DFT results

We ran r2SCAN on hexagonal Gd₃MnGaS₇ in P6₃, hexagonal and found that its distance to the next valence band of its spin is 0.00 eV. When monoclinic NbWS₄ in Pm, monoclinic is calculated with r2SCAN+rVV10, the barrier to sliding is 1.88 meV/Å² and the barrier to sliding, at the harder gap if there are two is 1.88 meV/Å². We ran r2SCAN + spin-orbit coupling on holes in In2TeSe2 in C2/m (remark: The undoped crystal's own electrons and holes change the coefficient by 10 μV/K or more up to 10¹⁸ per cm³ at 600 K and up to 10¹⁹ at 900 K, and the second set's often at heavier doping and lower temperature too. Those values, of which some even have their sign reversed, hang on the gap, and on giving electrons and holes the same relaxation time. r2SCAN usually makes a gap too narrow. HSE06 gives these bands a gap of 0.91 eV) and found that its Seebeck coefficient at 300 K (doping 1e+18 per cm³) is 534 μV/K, its Seebeck coefficient at 300 K (doping 1e+19 per cm³) is 336 μV/K and its Seebeck coefficient at 300 K (doping 1e+20 per cm³) is 139 μV/K. We ran r2SCAN + spin-orbit coupling on tetragonal CsK₃H₄ in I4/mmm, tetragonal and found that its valence spin splitting is 0.00 meV, its valence spin splitting coefficient α is 0.00 eV Å, its conduction spin splitting is 0.00 meV and its conduction spin splitting coefficient α is 0.00 eV Å. When tetragonal LiHfON in P4/mmm, tetragonal is calculated with r2SCAN, the volume is 10.2 Å³ per atom. We ran r2SCAN+rVV10 on monoclinic K₂Zn(N₃)N in C2/m, monoclinic and found that its bulk modulus is 27 GPa. When a neutral lattice vacancy (V_Ir) in face-centered cubic iridium (Ir-rich regime) is calculated with r2SCAN, the formation energy is 1.65 eV. Experimentally, Ir (Fm-3m) has a vacancy formation energy of 1.97 eV. We ran r2SCAN+U+rVV10 on Mg3VI8 in R-3m and found that its magnetic moment is 0.00 μB per atom. We ran r2SCAN+rVV10 on AuGa5Te8 in C2 and found that its electron mass (along c) is 0.13 m_e, its electron mass (along a) is 0.20 m_e and its electron mass (along b) is 0.23 m_e. We ran r2SCAN+U on triclinic NiV₉O₁₅ in P1̄, triclinic and found that its bulk modulus is 225 GPa. When LiTl2CoF6 in Immm is calculated with r2SCAN+U, the electron effective mass is 29.00 electron masses. When monoclinic K₂NpCl₇ in C2/c, monoclinic is calculated with r2SCAN+U, the volume is 31.9 Å³ per atom. When monoclinic TiSn₉O₂₀ in C2/m, monoclinic is calculated with r2SCAN, the electrons per atom (filled shells, Ti 3d) is 1.9, the band centre from the valence band top (filled shells, Ti 3d) is -3.23 eV, the electrons per atom (filled shells, Sn 5s) is 0.6, the band centre from the valence band top (filled shells, Sn 5s) is -6.70 eV, the electrons per atom (filled shells, Sn 5p) is 0.9 and the band centre from the valence band top (filled shells, Sn 5p) is -3.98 eV. When tetragonal TlAlPo₂ in I4/mcm, tetragonal is calculated with r2SCAN+rVV10, the volume is 32.8 Å³ per atom. We ran r2SCAN on tetragonal CrHfN₂ in I4₁/amd, tetragonal and found that its absorption of a small sphere in water (400 to 700 nm) is 29 μm²/μm³ and its absorption of a small sphere in water (700 to 1350 nm) is 9.0 μm²/μm³. When PtAg3Zn4 in P4/mmm is calculated with r2SCAN, the computed band gap with spin-orbit coupling is 0.00 eV.